First-principles data

Compound	Symmetry	Case	Method	Remark	Result
Ca5Pd2Ge	Fmmm	neutral Ca vacancy (site 1 of 3), 32-atom cell, from the pure elements	r2SCAN+SOC	doubtful: it includes the strain energy of another functional's geometry	E$_{f}$ 1.06 eV
Cs$_{2}$Cu$_{3}$Au$_{3}$S$_{4}$	P-1	-	r2SCAN+rVV10	-	total magnetic moment per atom 0.00 μB per atom
Nd$_{2}$MgIrO$_{6}$	P2$_{1}$/c	-	r2SCAN	-	Pugh ratio (K/G) 2.58; speed of sound (longitudinal) 5.65 km s⁻¹; speed of sound (transverse waves) 2.86 km s⁻¹; mean acoustic wave velocity 3.20 km s⁻¹; Debye temperature θ$_{D}$ 415 K; minimum lattice thermal conductivity 1.2 W/m-K
Ag2PbSnCl6	R3	-	r2SCAN+rVV10	-	electron mass m* in the basal (ab) plane 1.4 m_0; effective mass of electrons along the crystallographic c axis 2.1 m_0
Ag10Cu8Mg2O15	I41/a	-	r2SCAN+rVV10	-	total magnetic moment per atom 0.00 μB per atom
P$_{2}$N$_{6}$H$_{10}$S	P2$_{1}$/c	point defect Si$_\text{N}$, site 4e at 0.01 0.56 0.24	HSE06	-	(+/-) level relative to the valence band maximum 2.88 eV; (+/-) level's depth below the conduction band minimum 2.77 eV
Ag$_{2}$BeSiSe$_{4}$	I-4	point defect Se$_\text{Si}$	r2SCAN with HSE06 band edges	further charges may be stable	ZPL energy for hole capture by the -1 charge state 1.50 eV; d$_{FC}$ (hole capture, initial charge state -1) 0.69 eV; average phonon energy for hole capture in charge state -1 9 meV; lower bound on the HR factor for hole capture at charge -1 81.4; ΔE$_{b}$ (classical, nonradiative hole capture, q = -1) 0.23 eV; luminescence band maximum for radiative capture of a hole by the defect with charge -1 0.80 eV
double perovskite La$_{2}$ZnRhO$_{6}$	-	-	r2SCAN	-	average QTAIM atomic volume of La 17.5 Å3; average QTAIM atomic volume of Zn 8.2 Å3; average QTAIM atomic volume of Rh 10.6 Å3; average QTAIM atomic volume of O 11.8 Å3